The (0001) surface plane of Ti3C2H (P-3m1) was studied in DFT-r2SCAN, where its E_vac − EF equals 3.91 eV.
Within DFT-r2SCAN, the (100) surface plane of V4N3 (I4/mmm) (d_slab = 6.1 Å) is found to have an E_vac − EF of 3.47 eV.